Simulation summary

Formula & Symmetry & Case & Method & Remark & Result \\
\hline
tetragonal Am$_{2}$O$_{2}$BrCl & #99 & 1/1 SL & TM & doubtful & mean density of states in a window of roughly ±0.4 eV centred on E$_{F}$ 1.298 states/eV per atom; DOS spin polarization near E$_{F}$ 100 % \\
(100)-oriented monoclinic SiSeS surface & #14 & outermost layer Se, subsurface S & r²SCAN+rVV10 & - & cleavage energy 14.1 meV/Å^2; isotropic surface stress f (tensile positive) 0.0 N/m \\
monoclinic SrCuInTe$_{3}$ & #11 & for T = 300 K & r²SCAN+rVV10 & - & wavenumber below which modes carry 50% of the heat in a polycrystal with 100 nm grains 38 cm-1; wavenumber below which modes carry 90% of the heat in a polycrystal with 100 nm grains 94 cm-1 \\
monoclinic CoNi$_{2}$Sn$_{4}$ & #12 & - & DFT (r2SCAN) & - & K$_{0}$ 116 GPa \\
hexagonal Mg$_{2}$PdAl & #194 & - & DFT (r2SCAN) & - & interband imaginary permittivity ε″ at 3 eV 15; interband imaginary permittivity ε″ at 5 eV 4.2 \\
tetragonal ordered Mg$_{0.5}$Zn$_{0.5}$Se & #122 & - & DFT (r2SCAN) & - & K$_{0}$ 57 GPa \\
tetragonal La$_{2}$Pt$_{4}$In$_{3}$Ge & #115 & - & DFT (r2SCAN) & - & computed band gap 0.00 eV \\
tetragonal Fe$_{5}$Pt$_{4}$Ni & #123 & under uniaxial strain of -1.5% in the [001] direction & EAM (force field) & - & mean atomic volume 12.4 A^3/atom \\
MnF$_{2}$(110) [P4$_{2}$/mnm] grown on InGaSb$_{2}$(100) [P-4m2] [zincblende (110)] & - & - & r²SCAN+rVV10 & - & separation work 0.434 J/m²; shortest distance across the interface 2.00 angstrom; interface dipole potential 0.842 eV \\
orthorhombic K$_{3}$WO(SH)S$_{3}$ & #31 & - & r²SCAN+rVV10 and r²SCAN & - & main Raman peak position 474 cm-1; area % of the strongest Raman peak 16; scattering efficiency per unit path length and solid angle of the strongest Raman peak 200 ×10⁻⁹ per cm per sr; summed Raman efficiency ΣS_i (all peaks) 1200 ×10⁻⁹ per cm per sr; average ion-clamped dielectric constant 3.37 \\
triclinic C$_{13}$H$_{12}$BrCl$_{2}$NO$_{5}$ & #2 & - & r²SCAN+rVV10 & - & mean atomic volume 10.8 A^3/atom \\
rhombohedral LiSn$_{2}$As$_{2}$ & #166 & - & DFT-PBE & - & E$_{f}$ -0.25 eV per atom \\
triclinic RuGe$_{4}$P$_{4}$ & #1 & - & DFT (r2SCAN) & signs depend on the cell's orientation & piezoelectric strain coefficient d$_{31}$ -0.2 pC/N; piezoelectric strain coefficient d$_{32}$ -0.3 pC/N; piezoelectric strain coefficient d$_{33}$ 0.8 pC/N; piezoelectric strain coefficient d$_{34}$ 0.9 pC/N; piezoelectric strain coefficient d$_{35}$ -1.1 pC/N; piezoelectric strain coefficient d$_{36}$ 0.7 pC/N \\
monoclinic FeTh$_{2}$S$_{5}$ & #15 & - & DFT (r2SCAN) & - & c$_{V}$(298 K) 0.272 J/g·K \\
Sr4YIn5 & P4/mmm & - & DFT (r2SCAN) & - & ω$_{p}$ 4.49 eV; square root of the mean-square Fermi velocity 7.12 ×10⁵ m/s; ρλ 18.4 ×10⁻¹⁶ Ω m²; ħω_p,min 3.55 eV; Drude plasma energy (maximum over directions) 4.90 eV; ρ × λ (best axis) 15.9 ×10⁻¹⁶ Ω m² \\
Co2B2O5 & P-1 & - & r²SCAN+U & - & largest phonon frequency in the Brillouin zone 1550 cm-1; zone-center wavenumber ν$_{LO}$ of the highest longitudinal mode 1526 cm-1; ⟨ω$_{ph}$⟩ 530 cm-1; Debye temp. (from avg. phonon frequency) 1016 K; widest phononic band gap 182 cm-1; zero-point vibrational energy (ZPVE) 98.5 meV/atom \\